{"compound": "MgPd2In6", "space_group": "C2/m, #12", "method": "DFT-r2SCAN", "reflectance at 450 nm [%]": 73, "reflectance at 550 nm [%]": 74, "reflectance at 633 nm [%]": 75, "reflectance at 650 nm [%]": 75}
{"compound": "Y3Mg3Pd2Cu", "space_group": "P-62m, #189", "method": "DFT-r2SCAN", "reflectance at 450 nm [%]": 50, "reflectance at 550 nm [%]": 61, "reflectance at 633 nm [%]": 65, "reflectance at 650 nm [%]": 65}
{"compound": "DyNi2B2C", "space_group": "I4/mmm", "method": "DFT-r2SCAN", "reflectance at 450 nm [%]": 52, "reflectance at 550 nm [%]": 49, "reflectance at 633 nm [%]": 52, "reflectance at 650 nm [%]": 52}
{"compound": "ScPdPt", "space_group": "P63/mmc", "method": "DFT-r2SCAN", "reflectance at 450 nm [%]": 46, "reflectance at 550 nm [%]": 44, "reflectance at 633 nm [%]": 47, "reflectance at 650 nm [%]": 48}
{"compound": "Ta4AuGaC2", "space_group": "P-6m2", "method": "DFT-r2SCAN", "reflectance at 450 nm [%]": 47, "reflectance at 550 nm [%]": 54, "reflectance at 633 nm [%]": 55, "reflectance at 650 nm [%]": 56}
{"compound": "Y3Mg2Zn2", "space_group": "C2/m, #12", "method": "DFT-r2SCAN", "reflectance at 450 nm [%]": 51, "reflectance at 550 nm [%]": 50, "reflectance at 633 nm [%]": 51, "reflectance at 650 nm [%]": 52}
{"compound": "BaPdSn6", "space_group": "P4/mmm, #123", "method": "DFT-r2SCAN", "reflectance at 450 nm [%]": 64, "reflectance at 550 nm [%]": 62, "reflectance at 633 nm [%]": 63, "reflectance at 650 nm [%]": 63}
{"compound": "MgCoAl5", "space_group": "P4/mmm", "method": "DFT-r2SCAN", "reflectance at 450 nm [%]": 61, "reflectance at 550 nm [%]": 64, "reflectance at 633 nm [%]": 67, "reflectance at 650 nm [%]": 67}
{"compound": "CoNi4Al5", "space_group": "P4/mmm", "method": "DFT-r2SCAN", "reflectance at 450 nm [%]": 44, "reflectance at 550 nm [%]": 35, "reflectance at 633 nm [%]": 39, "reflectance at 650 nm [%]": 42}
{"compound": "Sc2PdAl", "space_group": "P4/mmm, #123", "method": "DFT-r2SCAN", "reflectance at 450 nm [%]": 48, "reflectance at 550 nm [%]": 49, "reflectance at 633 nm [%]": 54, "reflectance at 650 nm [%]": 55}
{"compound": "La3YSn12", "space_group": "P4/mmm, #123", "method": "DFT-r2SCAN", "reflectance at 450 nm [%]": 68, "reflectance at 550 nm [%]": 72, "reflectance at 633 nm [%]": 71, "reflectance at 650 nm [%]": 71}
{"compound": "Fe3GaC", "space_group": "R-3m, #166", "method": "DFT-r2SCAN", "reflectance at 450 nm [%]": 42, "reflectance at 550 nm [%]": 42, "reflectance at 633 nm [%]": 43, "reflectance at 650 nm [%]": 43}